Calculations on SrZrN2 (R-3m) with PW91 yield a unit cell volume (hexagonal axes) of 175.6 Å³ and a number of formula units Z of 3.
With DFT (r2SCAN), we obtain for triplatinum tetroxide (Pm-3n, No. 223) a cell volume (14 atoms) of 176.2 Å³ and a volume per atom of 12.59 Å³.
With r2SCAN+rVV10, we obtain for Zn3TeSe2 (Imm2, No. 44) a volume of the unit cell of 290.8 Å³, a number of atoms in the cell of 12 and a volume per atom of 24.23 Å³.
Calculations on NiZnPb2 (P-3m1, No. 164) with PET-OMat-S (machine-learned potential) yield a cell volume V (Z = 1) of 88.00 Å³.